{"compound": "TlAcFe2O6", "space_group": "Imm2", "method": "r2SCAN+U", "energy above the ground-state hull [meV/atom]": 45, "ρ [g cm⁻³]": 8.70, "energy of formation including the spin-orbit interaction [eV per atom]": -2.011}
{"compound": "monoclinic Sr2NiRhO6", "space_group": "P2_1/c", "method": "r2SCAN+U", "energy above the ground-state hull [meV/atom]": 0.0, "ρ [g cm⁻³]": 5.98}
{"compound": "C9H11NO5", "space_group": "P21", "method": "r2SCAN+rVV10", "energy above the ground-state hull [meV/atom]": 261, "cohesion energy [eV per atom]": 4.78, "ρ [g cm⁻³]": 1.61}
{"compound": "Cs4CaCl6", "space_group": "R-3c", "method": "r2SCAN+rVV10", "energy above the ground-state hull [meV/atom]": 10, "cohesion energy [eV per atom]": 3.69, "ρ [g cm⁻³]": 3.28}
{"compound": "Cs2Tm2US6", "space_group": "C2/m", "method": "r2SCAN+rVV10", "remark": "4f levels left out", "energy above the ground-state hull [meV/atom]": 0.0, "ρ [g cm⁻³]": 5.13, "net non-4f magnetic moment [μB per formula unit]": 0.00, "energy of formation including the spin-orbit interaction [eV per atom]": -2.072}
{"compound": "triclinic SrCaCu(PO4)2", "space_group": "P-1", "method": "r2SCAN+U", "energy above the ground-state hull [meV/atom]": 21, "ρ [g cm⁻³]": 3.89}
{"compound": "monoclinic double perovskite barium neodymium niobate", "space_group": "C2/m", "method": "r2SCAN meta-GGA", "remark": "4f levels left out", "energy above the ground-state hull [meV/atom]": 0.0, "ρ [g cm⁻³]": 6.36, "measured": "Ba2NdNbO6 (Fm-3m): density = 6.534 g/cm³"}
{"compound": "monoclinic Ag3Cd2Cl8", "space_group": "C2/m", "method": "r2SCAN+rVV10", "energy above the ground-state hull [meV/atom]": 47, "cohesion energy [eV per atom]": 2.71, "ρ [g cm⁻³]": 4.43}